Crystal	Method	Remark	Effective work function [eV]
crystalline Tc gate on HfO2, with 7 interfacial O atoms per nm²	r2SCAN	a learned potential made the glass; this method failed its lab check	4.879